DFT results

crystal, space group, case, functional, remark, result
C16H15NOS, P1, -, r2SCAN+rVV10, -, energy above hull 196 meV/atom; cohesive energy 5.02 eV/atom; density 1.45 g/cm³
CaY3, P-6m2, -, DFT (r2SCAN), -, states at the Fermi level per eV per atom of its element (Ca 3d) 0.36; states at the Fermi level per eV per atom of its element (Y 4d) 0.68
Sr2RhF7, P2_1/c, -, DFT (r2SCAN), -, elastic constant (C44) 30.2 GPa; elastic constant (C55) 40.1 GPa; elastic constant (C66) 25.3 GPa; elastic constant (C15) 6.3 GPa; elastic constant (C25) 3.8 GPa; elastic constant (C35) -4.0 GPa
Ti2O3, C2/c, "u: 8.0, double counting: following, bands: r2scan, kelvin: 600, wavelength: 633", "r2SCAN+DMFT at 600 K with U = 8 eV and no U on the anions, paramagnetic, from the conductivity under 0.5 eV", "as a metal, which may be false", plasma energy of the conductivity under 0.5 eV by DMFT 2.69 eV
SnMoO5, Cc, -, r2SCAN+rVV10, -, density 5.93 g/cm³; energy above competing phases 128 meV/atom; cohesive energy 5.29 eV/atom
vertical zirconium diselenide/bismuth triiodide heterostructure of monolayers, -, -, HSE06 with r2SCAN's spin-orbit shift, -, calculated lower sheet's gap 2.16 eV; calculated upper sheet's gap 1.08 eV
Tl2CoMnCl6, P-1, -, r2SCAN+U, -, hole mass (at 8° from [1−1−1]) 3.5 m_e; hole mass (at 7° from [111]) 4.4 m_e; hole mass (at 14° from [1−11]) 7.5 m_e
V1.75Al0.25O3, C2/c, random substitutional alloy, hybrid DFT (HSE06), -, calculated band gap 2.20 eV
K3Co2PaO6, C2/m, -, r2SCAN+U, -, effective density of valence states at 300 K 2e+20 per cm³; distance to the next valence band of its spin 0.00 eV; distance to the valence top of the other spin 0.19 eV
Y2Hf2O5Se2, I4/mmm, Nb on Hf's site, hybrid DFT (HSE06), -, transition level above valence band (+1/0) 1.31 eV; transition level below conduction band (+1/0) 1.79 eV; transition level above valence band (0/-1) 2.49 eV; transition level below conduction band (0/-1) 0.61 eV
HfMoO4, Cmmm, "(100) facet, 6.7 Å thick film", hybrid DFT (HSE06), doubtful, calculated band gap 1.05 eV
"crystalline Ni3Pt/a-ZrO2, interfacial oxygen 4.5 nm⁻²", -, -, DFT (r2SCAN), a learned potential made the glass; this method failed its lab check, effective work function 5.512 eV